ZnMnC2O6 in R-3 (start: r²SCAN) was studied in G₀W₀@r2SCAN, where its band gap by G0W0 from r2SCAN equals 5.96 eV, its least direct gap within one spin by G0W0 from r2SCAN equals 6.08 eV, its splitting of the conduction edge between the spins by G0W0 from r2SCAN equals 0.00 eV and its splitting of the valence edge between the spins by G0W0 from r2SCAN equals 0.00 eV.
Within G₀W₀@r2SCAN, CsFeO2 in I-42d (start: r²SCAN) is found to have a band gap by G0W0 from r2SCAN of 4.20 eV, a least direct gap within one spin by G0W0 from r2SCAN of 4.23 eV, a splitting of the conduction edge between the spins by G0W0 from r2SCAN of 0.00 eV and a splitting of the valence edge between the spins by G0W0 from r2SCAN of 0.00 eV.